Calculated properties

crystal & symmetry & case & theory & n(0) (IPA) & zero-frequency birefringence at the independent-particle level \\
\hline
Li$_{3}$O$_{16}$Ti$_{6}$Zn$_{3}$ & P2$_{1}$ & gap: HSE06, wavelength: 589, thickness: 500 & r²SCAN+U with independent particles and HSE06's gap, at long wavelengths & 2.18 & 0.037 \\